{"formula": "Ca2NiO3Br", "sg": "P4/nmm", "xc": "r2SCAN+U+rVV10", "work function W of the 2D sheet [eV]": 6.60, "net magnetisation M of the isolated layer [μB per formula unit]": 1, "geometric thickness of one layer (without vdW radii) [angstrom]": 12.07, "strain ε of the layer when freed from the bulk [%]": -0.2, "bulk interlayer spacing [angstrom]": 14.83, "minimum interlayer atom–atom distance [angstrom]": 3.87}